Calculated properties

Mn3Fe3Co2Ni2 (P4mm)
functional: BEEF-vdW
remark: doubtful
conventional cell volume: 113.3 Å³
number of formula units Z: 1
volume per atom: 11.33 Å³

half-Heusler TiPtSn (F-43m)
functional: LAK
cell volume: 244.7 Å³
number of formula units Z: 4

ordered Zr0.5Ti0.5Se2 (Cmmm)
functional: WC
unit cell volume: 288.2 Å³
number of atoms in the cell: 12

HgCd2Te3 (Imm2)
functional: HSEsol
cell volume: 407.3 Å³
number of formula units Z: 2
volume per atom: 33.94 Å³

HfGeO4 (hafnium germanate) (I41/amd)
functional: DFT (PBEsol)
volume of the unit cell: 278.3 Å³
number of atoms in the cell: 24

TaAs2 (tantalum diarsenide) (C2/m)
functional: PET-OMat-S+D3(BJ) (machine-learned potential)
cell volume: 212.0 Å³
number of atoms in the cell: 12

CdZn3Se3Te (R3m)
functional: PET-OMAD-S (machine-learned potential)
unit cell volume (hexagonal axes): 603.4 Å³
number of formula units Z: 3

scandium orthoaluminate perovskite (Pnma)
functional: DFT (r2SCAN)
unit cell volume: 185.6 Å³
number of formula units Z: 4